Calculated properties

Calculations on potassium hexafluoroplumbate (K2PbF6) (P2_1/c) with r²SCAN+rVV10 yield a cell volume V of 306.0 Å³ and a number of atoms in the cell of 18.